a learned potential, quasi-harmonic to first order, on a structure that the potential relaxed and DFT didn't run on hexagonal Hf1 La3 Sb5 (#193) finished: mean linear thermal expansivity at 300 K calculated with a machine-learned force field (MLFF) = 10.2 ppm/°C, mean linear thermal expansion coefficient from 300 to 1000 K predicted by a machine-learning potential = 10.4 ppm/°C, average Grüneisen parameter at 300 K from a machine-learning potential = 1.49, MLIP-predicted isochoric thermal pressure coefficient at 300 K = 2.16 MPa/K, α_a(300 K) from a machine-learned interatomic potential = 10.4 ppm/°C, MLIP-predicted axial thermal expansion coefficient α_b at 300 K = 10.4 ppm/°C
r²SCAN run on K3Al2V3O12 (Ia-3d) finished: static dielectric constant ε_0 = 10
PBEsol run on tetragonal titanium(IV) selenide (#141) finished: ΔE_f = -0.9 eV atom⁻¹
r²SCAN run on monoclinic K1 P2 Si1 Zn1 (#12) finished: V/N = 22 Å³/atom
r²SCAN run on U2MnSi3 (Pmm2) finished: crystal density = 9.05 g/cm3, cohesive energy of the solid = 5.09 eV atom⁻¹, DOS(E_F) = 0.87 per eV per atom
rVV10 run on 1T-tantalum(IV) sulfide, two-dimensional crystal, 5 layers finished: cleavage energy E_cl = 0.5 J/m²
r²SCAN run on NaLiPbO3 (C2/c) finished: magnetic moment = 0.0 μ_B/atom
r²SCAN run on β-antimony(III,V) oxide (#15) finished: ΔE_f = -1.5 eV atom⁻¹ [lab value: Sb2O4 (phase not stated): formation enthalpy = -907.5 kJ/mol, or -1.568 eV/atom (298 K)]
r²SCAN+U run on CsFeO2 (R-3c) finished: magnetic moment = 0.0 μ_B/atom
r²SCAN run on orthorhombic lithium pertechnetate (#63) finished: ΔE_f = -1.8 eV atom⁻¹
r²SCAN+rVV10 run on rhombohedral C1 Nb2 Se2 (#166) finished: sliding barrier ΔE_slide = 2.61 meV Å⁻²
PBE linear response, mean field run on cubic Fe7 Ge1 (#229), transition: Curie finished: Curie temperature T_C in the mean-field approximation (linear-response method) = 1526 K
PBE run on C15 ScAl₂ finished: lowest zone-centre optic mode frequency (negative when imaginary) = 157.4 cm-1
r²SCAN+rVV10 run on NaTlTeSe2 (Cmc21) finished: crystal density = 6.04 g/cm3, energy relative to competing phases = 45 meV/atom, cohesive energy of the solid = 2.82 eV atom⁻¹
PBE run on monoclinic B3 Dy1 Mo1 (#11) finished: bulk modulus = 199 GPa
r²SCAN run on hexagonal Al1 Li1 Si2 Th2 (#187) finished: magnetic moment = 0.0 μ_B/atom
PET-OMat-S+D3(BJ) (machine-learned potential) run on monoclinic indium(II) selenide (#12), two-dimensional crystal, 2 layers finished: cleavage energy E_cl = 0.5 J/m²
PET-MAD-S 1.6 (machine-learned potential) run on rhombohedral ordered Si₀.₅Ge₀.₂₅Sn₀.₂₅ (#160), +1.6% uniaxial strain along [1-100] finished: V/N = 25 Å³/atom
PBEsol run on fluorite-type PtGa₂ (#225) finished: lowest zone-centre optic mode frequency (negative when imaginary) = 166.2 cm-1, dimensionless electron–phonon coupling λ_el-ph = 0.659, electronic mean free path ℓ at 300 K = 7.756 nm
HSE06 run on monoclinic Cr1 Fe1 N4 Sc2 (#5) finished: calculated smallest valence-to-conduction band separation at the same k-point = 1.71 eV
r²SCAN+rVV10 run on tetragonal Fe1 Ga2 Mn5 (#115) finished: ΔE_f = -0.2 eV atom⁻¹
r²SCAN run on rhombohedral Al1 B1 (#166) finished: V/N = 11 Å³/atom
PBEsol run on Nb2VN3 (P-6m2) finished: a = 2.873 angstrom, cell length c = 8.340 angstrom, crystal density = 7.763 g/cm3, average distance from each atom to its closest neighbor = 2.148 angstrom
r²SCAN+rVV10 run on K2BaSnTe4 (I-42m) finished: crystal density = 4.76 g/cm3, energy relative to competing phases = 2 meV/atom, cohesive energy of the solid = 3.35 eV atom⁻¹ [lab value: K2BaSnTe4 (cubic): density = 4.745 g/cm³ (single crystal, calculated from X-ray cell)]